First-principles data

r²SCAN+U predicts that NiFe2V3(PO4)6 (P1) has a site moments (Ni) of 1.72 μB.